DFT results

Ti2FeIr2PdAl2 (P-4m2)
functional: TM
DOS near E_F (about ±0.2 eV): 0.436 states/eV per atom
spin polarisation near the Fermi level: 32.86 %
maximum site-projected spin moment: 0.787 μB

Ir2AuSi2 (I4/mmm)
functional: BEEF-vdW
DOS near E_F (about ±0.2 eV): 0.185 states/eV per atom

ScCoFeGe2 (I-4m2)
functional: r²SCAN
DOS near E_F (about ±0.2 eV): 0.511 states/eV per atom
VRH shear modulus G: 71.19 GPa
polycrystalline Young's modulus (Hill): 184.3 GPa
C11: 234.6 GPa
C12: 105.6 GPa
C13: 104.2 GPa

SbPTe3 (C2/m)
functional: MS0
DOS near E_F (about ±0.2 eV): 0.055 states/eV per atom